First-principles data

According to DFT-PBEsol, CaCo2As2 (I4/mmm) has a total magnetic moment of 1.23 μB per formula unit. According to r2SCAN+rVV10, ZnCoSe2 (P-4m2) has a net moment per formula unit of 0.00 μB. According to DFT (r2SCAN), MnFeCo2 (No. 10) (remark: another spin order may be lower) has a magnetic moment of 9.77 μB per formula unit. According to DFT (r2SCAN), MnAs (No. 194) has a magnetic moment of 4.0 μB/formula unit. At the DFT (r2SCAN) level, Fe3Pd (No. 123) shows a net magnetic moment of 8.94 μB/formula unit. According to DFT (r2SCAN), ZrNiSiH (No. 156) has a net moment per formula unit of 0.00 μB. At the DFT (r2SCAN) level, InRu2O6 (No. 164) shows a total magnetic moment of 0.00 μB/formula unit. According to DFT (r2SCAN), ScBe4C2N (No. 166) has a magnetic moment per formula unit of 0.00 μB. According to DFT (r2SCAN), PbMn2STe2 (No. 44) (remark: not the ground state) has a magnetic moment per formula unit of 10.00 μB. At the r2SCAN+rVV10 level, Ca3Pd3(BO3)4 (No. 220) shows a total spin moment per formula unit of 0.00 μB. At the DFT-PBE level, LiHS (Ama2) shows a magnetic moment of 0.00 μB/formula unit. At the r2SCAN+U level, Cs3CoFeO5 (Cmcm) shows a net moment of 0.00 μB/formula unit. At the r2SCAN+rVV10 level, PoO(TeO3) (No. 29) shows a net moment of 0.00 μB/formula unit. According to DFT (r2SCAN), CaCu2GaF8 (No. 12) has a net magnetic moment of 1.00 μB per formula unit. At the r2SCAN+rVV10 level, KH2SCl (Pmma) shows a total magnetic moment per formula unit of 0.00 μB. At the hybrid DFT (HSE06) level, Cu3Au-type MnPt3 shows a net moment of 4.98 μB/formula unit. According to DFT (r2SCAN), La2NiAlI (No. 187) has a total spin moment of 0.00 μB per formula unit. According to DFT (LDA), SrCrFeP2 (I-4m2) (remark: doubtful: it relaxed to a cell whose proportions differ from the given one's by over 8%; other calculations of this phase find no net moment) has a net moment of 1.92 μB/formula unit. At the r2SCAN+U level, delafossite CuAlO2 (R-3m) shows a total spin moment per formula unit of 0.00 μB. According to RPBE, MgCoTi2O6 (R3) (remark: other calculations of this phase find no net moment) has a net magnetic moment of 3.0 μB/formula unit. At the optB86b-vdW level, FeNi5 (P2/m) (remark: another spin order may be lower) shows a magnetic moment per formula unit of 5.86 μB. At the B3LYP level, CeRu4P12 (Im-3) (remark: in its own antiferromagnetic order) shows a magnetic moment of 0.00 μB per formula unit. At the r2SCAN+rVV10 level, AlSn2Se5F (No. 8) shows a total spin moment of 0.00 μB/formula unit. According to DFT (r2SCAN), Dy5Co2Ru (I4/mcm) (remark: 4f moments left out; the magnetic order is undecided) has a total spin moment of 0.73 μB per formula unit. At the r2SCAN+U level, Li2InCrO4 (I-4m2) shows a magnetic moment per formula unit of 0.00 μB. According to r2SCANh, Bi16Sc15AsO48 (No. 146) has a net moment of 0.00 μB/formula unit. At the SCAN level, inverse Heusler Mn2CoAl shows a total magnetic moment of 7.88 μB per formula unit. According to PBEsol+SOC, Na4Ni3Pd3 (Cm) (remark: another spin order may be lower) has a net magnetic moment of 1.53 μB/formula unit. According to DFT-PBEsol, IrCu2Ni (No. 156) (remark: another spin order may be lower) has a total spin moment of 0.69 μB/formula unit. According to DFT (r2SCAN), Ir2Si3 (No. 164) has a magnetic moment of 0.00 μB/formula unit. According to DFT (r2SCAN), PtAg2S (No. 63) has a net magnetic moment of 0.00 μB/formula unit. At the PBE0 level, trigonal HfMo2O8 (No. 164) shows a total spin moment of 0.00 μB/formula unit.